Calculated properties

crystal	method	remark	refractive index at 633 nm
amorphous B-C-N-H (28 at.% C, 27 at.% N and 10 at.% H, balance B, density 2.895 g/cm³)	r²SCAN with HSE06's shift	a learned potential made the glass; this method failed a lab check: refractive index	2.698